DFT results

formula	symmetry	system	theory	remark	result
Mo3Pt2Cu3	#155	-	MACE-MPA-0 (machine-learned potential)	-	bulk modulus 240 GPa
Cs2PbHgF6	Fm-3m	-	r2SCAN + SOC	-	VB spin splitting 0.00 meV; α (VB spin splitting) 0.00 eV Å; conduction-band spin splitting 0.00 meV; CB spin-splitting coefficient α 0.00 eV Å
Mg3Hf2In3	#47	-	r²SCAN	-	44 component of the elastic stiffness tensor in Voigt notation 57.8 GPa; 55 component of the elastic stiffness tensor in Voigt notation 59.6 GPa; 66 component of the elastic stiffness tensor in Voigt notation 58.6 GPa
GaAlSb2	P-4m2	-	r²SCAN	-	ordinary index of refraction no (E ⊥ c) 3.518; refractive index for light polarized along the c axis 3.515
SrCuBiAs	P4/nmm	-	r2SCAN+rVV10	-	As 4s PDOS per atom integrated over occupied states 1.8; As 4s-band center vs. EF (occupied states) -10.92 eV; As 4p PDOS per atom integrated over occupied states 4.4; As 4p-band center vs. EF (occupied states) -2.77 eV
Pd(AsF6)2	#2	-	r2SCAN+rVV10	-	mean force-constant self-term for Pd 207 N/m; mean force-constant self-term for As 808 N/m; mean force-constant self-term for F 193 N/m
Cu2CdSnTe4	I-42m	-	PET-MAD-S 1.6 (machine-learned potential)	-	lowest q = 0 optical phonon frequency ν_opt (minus sign if imaginary) 46.20 cm^-1
CdIn2GeAs4	#121	arsenic monovacancy, in the growth limit that most favours this defect	r2SCAN+rVV10 with HSE06 band edges	-	defect formation energy ΔHD,q (q = +3, EF = EV) 2.30 eV; defect formation energy ΔHD,q (q = +2, EF = EV) 2.22 eV; defect formation energy ΔHD,q (q = +1, EF = EV) 1.75 eV; defect formation energy ΔHD,q (q = 0, EF = EV) 2.06 eV; defect formation energy ΔHD,q (q = -1, EF = EV) 2.51 eV; defect formation energy ΔHD,q (q = -2, EF = EV) 3.72 eV
ZnCr2SnO6	#146	-	r2SCAN+U	-	Sn 5p PDOS per atom integrated over occupied states 0.9; mean energy of the filled tin 5p states measured from the valence band edge -4.80 eV; O 2p PDOS per atom integrated over occupied states 5.1; mean energy of the filled oxygen 2p states measured from the valence band edge -3.45 eV
Ta5W4Co	#123	-	GGA-PBEsol	without LO-TO splitting	maximum zone-center phonon frequency (no LO-TO splitting) 218 cm^-1
MgLa2CN	#67	superlattice, 2/2 stacking	GGA-PBEsol	-	cell volume per atom 19.7 A^3/atom
IrNiCu2	#12	under biaxial strain of -1% in the (100) plane	PET-OMat-S (machine-learned potential)	-	energy relative to the unstrained structure 3.251 meV per atom; avg. in-plane stress (+ = tension) -4.279 GPa
AuSnAs2	#12	-	r²SCAN	metallic, and in good metals electrons carry most of the heat	ratio of bulk modulus to shear modulus 2.01; longitudinal elastic wave velocity (vl) 3.59 km/s; transverse elastic wave velocity vt 1.96 km/s; Debye velocity 2.19 km/s; characteristic Debye temperature Θ 231 K; κ_min 0.52 W/(m·K)
CaPd7	#225	-	r²SCAN	-	ΔEf -0.28 eV/atom
In2GaNpCl6	#146	-	r2SCAN+U	-	net magnetization 0.14 T
SrMg2V2O8	I41cd	-	HSE	-	high-frequency dielectric constant 3.43; index of refraction (n) 1.85; optical anisotropy Δn 0.036; sub-bandgap reflectance 0.089; electronic polarizability volume 16.9 Å³ per formula unit
Lu3AgGa2	#123	-	PET-OMat-S (machine-learned potential)	doubtful: it relaxed to a cell whose proportions differ from the given one's by over 8%	elastic modulus C44 49.08 GPa; VRH Poisson's ratio 0.324; longitudinal wave velocity of the polycrystalline aggregate 3.255 km/s; polycrystalline shear wave velocity 1.662 km/s; ΘD (elastic) 198.6 K
α-Ga4GeO8	-	-	r²SCAN	-	11 component of the elastic stiffness tensor in Voigt notation 207 GPa; 12 component of the elastic stiffness tensor in Voigt notation 131 GPa; 13 component of the elastic stiffness tensor in Voigt notation 125 GPa; 22 component of the elastic stiffness tensor in Voigt notation 393 GPa; 23 component of the elastic stiffness tensor in Voigt notation 113 GPa; 33 component of the elastic stiffness tensor in Voigt notation 330 GPa
C4H12O14P2Zn	#2	-	r2SCAN+rVV10	-	∂Eg/∂p -110 meV/GPa; calculated change in band gap per unit volumetric strain 3.02 eV; calculated aV (lowest direct gap) 3.63 eV; K 27.6 GPa
tetragonal W5Si3	-	-	r²SCAN	-	mean coefficient of linear thermal expansion at 1000 K 7.5 ppm/K; mean coefficient of linear thermal expansion at 1300 K 7.6 ppm/K
AgSb5O13	#63	300 K	r²SCAN	-	frequency ω at which the normalized cumulative κL of 100 nm grains reaches 50% 110 cm^-1; frequency ω at which the normalized cumulative κL of 100 nm grains reaches 90% 289 cm^-1
Ti2HgCdB3	#164	-	r2SCAN+rVV10	-	ΔEf -0.72 eV/atom
TiCuAu2	#59	-	r²SCAN	-	magnitude of CQ(Cu) 5.73 MHz; highest nuclear quadrupole resonance frequency of copper 3.02 MHz
Th2Au(101)	#140	outermost layer Th, subsurface Au	r²SCAN	-	surface formation energy 1.21 J/m2
Sc6MoO12	#148	free carriers (electrons)	HSE06 + SOC	The electrons are so heavy that they may hop rather than move in bands, which the calculation assumes	Seebeck coefficient S at room temperature and doping concentration 1e+18 cm⁻³ -743 μV/K; Seebeck coefficient S at room temperature and doping concentration 1e+19 cm⁻³ -544 μV/K; Seebeck coefficient S at room temperature and doping concentration 1e+20 cm⁻³ -346 μV/K; Seebeck coefficient S at room temperature and doping concentration 1e+21 cm⁻³ -144 μV/K
CaMg9Zn2	#141	-	r²SCAN	-	bulk modulus 40 GPa
AgSbF6	#206	nickel replacing antimony	r2SCAN with HSE06 band edges	further charges may be stable	photoluminescence linewidth at room temperature for recombination of a valence-band hole with the defect in charge state -2 0.60 eV
Ba2Pd(AsO4)2	#12	free holes	r2SCAN + SOC	The holes are so heavy that they may hop rather than move in bands, which the calculation assumes	Seebeck coefficient S at T = 600 K and doping concentration 1e+18 cm⁻³ 784 μV/K; Seebeck coefficient S at T = 600 K and doping concentration 1e+19 cm⁻³ 586 μV/K; Seebeck coefficient S at T = 600 K and doping concentration 1e+20 cm⁻³ 387 μV/K; Seebeck coefficient S at T = 600 K and doping concentration 1e+21 cm⁻³ 182 μV/K
BaMnAlF7	#15	-	r2SCAN+U	-	vibrational Helmholtz free energy at 50 K 53 meV per atom; vibrational Helmholtz free energy at 100 K 50 meV per atom; vibrational Helmholtz free energy at 200 K 38 meV per atom; vibrational Helmholtz free energy at 298 K 17 meV per atom; vibrational Helmholtz free energy at 600 K -87 meV per atom; vibrational Helmholtz free energy at 1000 K -281 meV per atom
C7H8Cl2O4	#5	-	r2SCAN+rVV10 shifted to the HSE06 gap	-	n∞ 1.62; high-frequency dielectric constant 2.63; index of refraction at 589 nm 1.64; long-wavelength refractive-index anisotropy 0.207; birefringence Δn at 589 nm 0.221; Abbe no. 51
Sr4SnSe5	#79	free carriers (electrons)	HSE06 + SOC	-	Seebeck coefficient S at room temperature and doping concentration 1e+18 cm⁻³ -622 μV/K; Seebeck coefficient S at room temperature and doping concentration 1e+19 cm⁻³ -424 μV/K; Seebeck coefficient S at room temperature and doping concentration 1e+20 cm⁻³ -222 μV/K; Seebeck coefficient S at room temperature and doping concentration 1e+21 cm⁻³ -34 μV/K
KMgSb	#129	-	HSE	-	calculated minimum direct energy gap 1.89 eV; calculated fundamental gap including spin–orbit effects 1.67 eV; calculated lowest direct energy gap with spin–orbit effects 1.69 eV